{"compound": "Ba3SrTaNbO9", "space_group": "P3m1", "system": "+1% biaxial strain in the (0001) plane", "method": "HSE06", "calculated VBM–CBM gap [eV]": 4.64}
{"compound": "SrB₆ (strontium hexaboride)", "space_group": "Pm3̄m, cubic", "method": "r²SCAN", "average volume per atom [A^3/atom]": 10.5}
{"compound": "Sc₂Ti₂N₃", "space_group": "C2/m, monoclinic", "system": "(101) face", "method": "r²SCAN", "electron work function [eV]": 2.96}
{"compound": "Fe(110) on a corundum-structured In₂O₃(0001) substrate", "method": "r2SCAN+rVV10", "vertical distance across the interface [angstrom]": 1.99}
{"compound": "Cs3RbNp2Te6", "space_group": "C2/m", "method": "r2SCAN+rVV10 shifted to the HSE06 gap", "calculated energy difference ΔE (absorption onset minus band gap) [eV]": 0.21, "absorption threshold for vertical transitions at α = 10 μm⁻¹ [eV]": 2.09, "direct-transition absorption coefficient α(589 nm) [per μm]": 10, "ideal PCE at 0.5 μm absorber thickness (direct transitions only) [%]": 26.4}
{"compound": "LaMo₂Si₂C", "space_group": "P4/mmm, tetragonal", "system": "+0.8% [110] uniaxial strain", "method": "PBEsol", "lowest q = 0 optical phonon frequency ν_opt (minus sign if imaginary) [1/cm]": 124.4}
{"compound": "amorphous Al55Hf35Si10 oxide", "method": "r2SCAN+rVV10", "remark": "a learned potential made the glass; this method failed its lab check; its conductivities tend to be low", "100 K thermal conductivity by the Allen-Feldman (AF) method [W/(m·K)]": 0.375, "150 K thermal conductivity by the Allen-Feldman (AF) method [W/(m·K)]": 0.570, "200 K thermal conductivity by the Allen-Feldman (AF) method [W/(m·K)]": 0.727, "250 K thermal conductivity by the Allen-Feldman (AF) method [W/(m·K)]": 0.845, "400 K thermal conductivity by the Allen-Feldman (AF) method [W/(m·K)]": 1.05, "500 K thermal conductivity by the Allen-Feldman (AF) method [W/(m·K)]": 1.11}
{"compound": "ZrSnO₃", "space_group": "R3̄, rhombohedral", "method": "r2SCAN+rVV10", "mass density [g/cm3]": 4.97, "signed distance to the hull of all other phases (positive above) [meV per atom]": 165, "cohesive energy Ec [eV per atom]": 6.30}
{"compound": "Mg₃ZnIn₁₂", "space_group": "P4/mmm, tetragonal", "method": "r²SCAN", "enthalpy of formation [eV per atom]": -0.03}
{"compound": "MnFeCl₄", "space_group": "C2/m, monoclinic", "method": "r2SCAN+U+rVV10", "E_above_hull [meV per atom]": 3, "mass density [g/cm3]": 3.15}
{"compound": "Cs₂PbUS₄", "space_group": "P2/m, monoclinic", "method": "r2SCAN+rVV10", "number of electrons in occupied 5f states per U atom": 2.9, "centroid of the occupied U 5f PDOS (E_VBM = 0) [eV]": -0.90, "number of electrons in occupied 3p states per S atom": 4.8, "centroid of the occupied S 3p PDOS (E_VBM = 0) [eV]": -2.73}
{"compound": "BaP", "space_group": "P6̄m2, hexagonal", "method": "PBEsol", "calculated VBM–CBM gap [eV]": 0.35}
{"compound": "PbZn₃Te₄", "space_group": "R3m, rhombohedral", "method": "WC", "remark": "doubtful: it includes the strain energy of another functional's geometry", "enthalpy of formation [eV per atom]": -0.28}
{"compound": "Mg₂Rh₃O₈", "space_group": "C2/m, monoclinic", "system": "at a temperature of 300 K", "method": "r²SCAN", "median mean free path of heat carriers [nm]": 32, "v_median of heat-carrying phonons [km/s]": 3.1, "median τ of heat-carrying phonons [ps]": 9.5}
{"compound": "Sb₄O₄(SO₄)(OH)₂", "space_group": "Pca2₁, orthorhombic", "system": "missing O atom (VO), lattice site 4a (0.12 0.49 0.59), host decomposition products as atomic reservoirs", "method": "r2SCAN with HSE06 band edges", "remark": "further charges may be stable", "formation energy with the Fermi level at midgap [eV]": 2.23}
{"compound": "LaMnFeSi₂", "space_group": "I4̄m2, tetragonal", "method": "r²SCAN", "ωp [eV]": 1.22, "root-mean-square Fermi velocity [×10⁵ m/s]": 2.34, "ρ0 × λ [×10⁻¹⁶ Ω m²]": 80.4, "minimum plasma energy ħω_p [eV]": 1.03, "largest principal value of ωp [eV]": 1.31, "electrical resistivity times electron mean free path (ρ·λ) for transport along the best axis [×10⁻¹⁶ Ω m²]": 71.2}
{"compound": "CuAlTeO₆", "space_group": "P4₂nm, tetragonal", "method": "r²SCAN", "largest on-site spin moment (sphere-integrated) [Bohr magnetons]": 1.05, "energy difference E_non-AM − EAM between the most stable non-altermagnetic and altermagnetic orders [meV per magnetic atom]": -64}
{"compound": "LaPdZnGe₂", "space_group": "I4̄m2, tetragonal", "system": "(100) face, t_film = 6.3 Å", "method": "HSE06", "remark": "doubtful: the cell's symmetry or starting geometry may have kept it from a lower structure", "electron work function [eV]": 4.04}
{"compound": "Mn2In3", "space_group": "P4/m", "method": "PET-OMat-S (machine-learned potential)", "remark": "not the ground state", "average volume per atom [A^3/atom]": 19.5}
{"compound": "TbCoSn2", "space_group": "P-1", "method": "r²SCAN", "total mag. moment w/o 4f contribution [μB per formula unit]": 0.00}
{"compound": "Al(OH)3", "space_group": "P212121", "method": "r²SCAN", "enthalpy of formation [eV per atom]": -1.88, "experiment": "Al(OH)3 (phase not stated): formation enthalpy = -1276 kJ/mol, or -1.889 eV/atom (298 K)"}
{"compound": "CaAgCrCl₆", "space_group": "P3̄1c, trigonal", "method": "HSE06", "magnitude of the largest Cr magnetic moment within atomic spheres [Bohr magnetons]": 2.79}
{"compound": "TiCo₂Al₂", "space_group": "R3m, rhombohedral", "system": "(112̄0) face, t_film = 8.2 Å", "method": "BLYP", "remark": "doubtful: the cells may differ in a second way, such as a distortion that only some of them made, so their differences needn't come from the stated change", "net magnetization [Bohr magnetons per atom]": 0.12}
{"compound": "HfNiIr", "space_group": "Cmcm, orthorhombic", "method": "r²SCAN", "mean Bader charge on hafnium atoms [e]": 1.71, "mean Bader charge on nickel atoms [e]": -0.37, "mean Bader charge on iridium atoms [e]": -1.35}
{"compound": "Y₈GeP₃S₄", "space_group": "R3̄m, rhombohedral", "system": "(0001) face, terminated by 4 S, with 4 Y beneath", "method": "r²SCAN", "electron work function [eV]": 6.96}
{"compound": "Cs₂PbGeO₄", "space_group": "Pmmn, orthorhombic", "method": "HSE06", "calculated VBM–CBM gap [eV]": 4.14}
{"compound": "InGa₄AlSb₆", "space_group": "P3m1, trigonal", "method": "PET-MAD-S 1.6 (machine-learned potential)", "lowest q = 0 optical phonon frequency ν_opt (minus sign if imaginary) [1/cm]": 26.11, "directionally averaged lattice thermal conductivity κL at 300 K [W/(m·K)]": 13.55, "phonon thermal conductivity perpendicular to the c-axis at 300 K [W/(m·K)]": 15.64, "κL along the c axis at 300 K [W/(m·K)]": 9.355, "mean phonon thermal conductivity κph at 300 K, excluding phonon-isotope scattering [W/(m·K)]": 13.74}
{"compound": "LaZn(110)/ScAl₃N₄(010) [wurtzite (11-20)]", "method": "r2SCAN+rVV10", "remark": "this method failed a lab check: work of separation", "work of separation W_sep [J/m^2]": 1.58}
{"compound": "Ag₃InGa₂Se₆", "space_group": "I4̄, tetragonal", "system": "p-type carriers", "method": "r2SCAN with spin–orbit coupling", "remark": "The undoped crystal's own electrons and holes change the coefficient by 10 μV/K or more up to 10¹⁹ per cm³ at 900 K, and the second set's often at heavier doping and lower temperature too. Those values, of which some even have their sign reversed, hang on the gap, and on giving electrons and holes the same relaxation time. r2SCAN usually makes a gap too narrow. HSE06 gives these bands a gap of 1.21 eV", "S (900 K, doping 1e+18 cm⁻³) [uV/K]": -3, "S (900 K, doping 1e+19 cm⁻³) [uV/K]": 461, "S (900 K, doping 1e+20 cm⁻³) [uV/K]": 290, "S (900 K, doping 1e+21 cm⁻³) [uV/K]": 128}
{"compound": "Zr2TcCo", "space_group": "Fm-3m", "method": "r²SCAN", "net magnetization [Bohr magnetons per atom]": 0.00}
{"compound": "Pd₁₂In₃Bi", "space_group": "P4/mmm, tetragonal", "method": "r²SCAN", "number of electrons in occupied 4d states per Pd atom": 9.4, "normalized first moment of the occupied Pd 4d projected density of states about EF [eV]": -2.49, "number of electrons in occupied 5s states per In atom": 1.1, "normalized first moment of the occupied In 5s projected density of states about EF [eV]": -5.90, "number of electrons in occupied 5p states per In atom": 1.9, "normalized first moment of the occupied In 5p projected density of states about EF [eV]": -3.60}
{"compound": "VCoRuPt", "space_group": "Pmmm, orthorhombic", "method": "r²SCAN", "Fermi-level density of states g(EF) in the presence of SOC [per eV per atom]": 0.62, "atomisation energy per atom including spin-orbit effects [eV per atom]": 5.43}